Simulation summary

1. LaCo$_3$Ni$_2$ (P6/mmm): r²SCAN cell volume V (Z = 1) 85.74 Å³
2. AuGeSi (Amm2): r²SCAN conventional cell volume 128.8 Å³, number of atoms in the cell 6
3. BaCdO$_2$ (Pnma): r2SCANh unit cell volume 269.0 Å³, number of formula units Z 4
4. orthorhombic beryllium silicon nitride (Pna2$_1$): BEEF-vdW volume of the conventional unit cell 135.8 Å³, number of atoms in the cell 16, volume per atom 8.490 Å³
5. Nb2PTe2 (R-3m): r2SCAN+rVV10 unit cell volume (hexagonal axes) 347.6 Å³, number of formula units Z 3
6. MgBeZn$_2$S$_4$ (R3m): LDA+U unit cell volume (hexagonal axes, 24 atoms) 426.2 Å³
7. NiAu4Cu5 (P4/mmm): EAM (force field) unit-cell volume 139.2 Å³, number of atoms in the cell 10
8. Sr$_3$As$_4$O$_{12}$Br$_2$ (R-3): r2SCAN+rVV10 volume of the unit cell (hexagonal axes, Z = 3) 969.6 Å³
9. CaNiAsN (P4/nmm): r²SCAN cell volume 118.1 Å³, number of formula units Z 2
10. rock-salt holmium mononitride: revTPSS unit cell volume 114.2 Å³, number of atoms in the cell 8
11. VCrPt$_6$ (P4/mmm): r²SCAN unit-cell volume (Z = 1) 118.1 Å³, volume per atom 14.77 Å³
12. SiH$_3$Br (silyl bromide) (Cmc2$_1$): rVV10 cell volume 335.3 Å³, number of atoms in the cell 20, volume per atom 16.77 Å³
13. BiSbSe$_3$ (Pnma): PET-OMat-S (machine-learned potential) unit cell volume (20 atoms) 601.0 Å³, volume per atom 30.05 Å³
14. TaGeSi (Fdd2): GAM (remark: doubtful: it relaxed to a cell whose proportions differ from the given one's by over 8%) conventional cell volume (24 atoms) 345.8 Å³
15. AlGaAs2 (P4/mmm): PET-OMAD-S (machine-learned potential) cell volume V 73.35 Å³, number of formula units Z 1, volume per atom 18.34 Å³
16. MgSiPAs (I212121): r²SCAN unit-cell volume 353.1 Å³, number of atoms in the cell 16